crystal  symmetry  theory  result
orthorhombic SrPbO₃  No. 62  DFT (r2SCAN)  magnetic moment 0.00 μB/formula unit
LiTlPaCl₆  No. 163  r2SCAN+rVV10  total magnetic moment 1.00 μB per formula unit